Computed values

| Crystal | Symmetry | System | Theory | Remark | Result |
|---|---|---|---|---|---|
| K2CeScS4 | P2/m | - | r2SCAN+rVV10 | - | saturation magnetic polarisation J_s 0.057 T |
| In8Ga7Al16IrO48 | P1, #1 | - | HSE06 hybrid DFT | - | net magnetic moment μ 0.00 μB per atom |
| InxGa1−xAs (x = 0.625)/GaAs1−xSbx (x = 0.625) heterojunction, (001) orientation, at the in-plane lattice constant of InP | - | - | HSE06+SOC | - | electron barrier from the first layer into the second layer 0.581 eV; hole barrier from the first layer into the second layer -0.470 eV; calculated energy gap of the first layer 0.536 eV; calculated energy gap of the second layer 0.648 eV |
| MnCr2CuN | P4/mmm, #123 | - | HSE06 hybrid DFT | - | enthalpy of formation -0.05 eV per atom |
| AgSF6 | Fm-3m, #225 | - | LDA+SOC | - | average DOS within approximately ±0.2 eV of the Fermi level 0.175 states/eV per atom |
| CsCu2Br3 | Cmcm | - | r2SCAN+rVV10 | - | magnitude of the Cu quadrupole coupling constant 11.9 MHz; max. NQR freq. (Cu) 6.18 MHz |
| LaPdZn2 | R3m | - | HSE06 hybrid DFT | - | softest optical mode frequency at q = 0 (negative if unstable) 63.45 1/cm |
| KNp2S6 | Immm, #71 | - | SevenNet-l3i5 (machine-learned potential) | - | bulk elastic modulus 20 GPa |
| SrCa3Pd | Pmn21, #31 | - | r2SCAN+rVV10 | - | hyperbolic window width 0.00 eV; average interband contribution to Im(ε) in the 800–2500 nm range 36 |
| MnCu5Al6 | Immm, #71 | - | r2SCAN meta-GGA | - | Mn 3d electron count per atom (filled states) 6.1; Mn 3d-band center vs. E_F (occupied states) -2.12 eV; Cu 3d electron count per atom (filled states) 9.7; Cu 3d-band center vs. E_F (occupied states) -4.38 eV; Al 3p electron count per atom (filled states) 2.5; Al 3p-band center vs. E_F (occupied states) -4.63 eV |
| AgGaS2(110)/MgGeP2(110) interface | - | - | HSE06 hybrid DFT | not checked against measurements | hole barrier from the film into the substrate -0.42 eV; electron barrier from the substrate into the film -0.23 eV |
| AuAlTe | C2/m, #12 | valence-band holes | r2SCAN+SOC | The undoped crystal's own electrons and holes change the coefficient by 10 μV/K or more up to 10²⁰ per cm³ at 300 K, up to 10²⁰ at 600 K and up to 10²⁰ at 900 K, and the second set's often at heavier doping and lower temperature too. Those values, of which some even have their sign reversed, hang on the overlap, and on giving electrons and holes the same relaxation time. r2SCAN can close a real gap. HSE06 gives these bands no gap | thermoelectric power at 600 K and a carrier density of 1e+18 cm⁻³ -13 μV/K; thermoelectric power at 600 K and a carrier density of 1e+19 cm⁻³ -12 μV/K; thermoelectric power at 600 K and a carrier density of 1e+20 cm⁻³ -3 μV/K; thermoelectric power at 600 K and a carrier density of 1e+21 cm⁻³ 36 μV/K |
| P63mc AlN(11-20) on Fd-3m Ca2Ta2O7(100) | - | - | r2SCAN+rVV10 | - | shortest interfacial contact distance 1.77 Å; interface dipole potential -0.28 eV |
| wurtzite zinc monoxide | P63mc, #186 | Ag replacing Zn adjacent to a missing O atom | PBE0 | - | charge-state transition level (2+/1+) referenced to the VBM 0.60 eV; charge-state transition level (1+/1-) referenced to the VBM 2.01 eV |
| TlNiPuCl6 | P-31c, #163 | - | r2SCAN+U | - | calculated electronic band gap 1.96 eV |
| MoMn | Fd-3m, #227 | - | GGA-PBEsol | - | largest atom-resolved magnetic moment 1.75 μ_B; saturation magnetic polarisation J_s 0.00 T; abs(P(E_F)) 0.00 %; energy gain of the FM state over the most stable alternative spin configuration -26 meV per magnetic atom |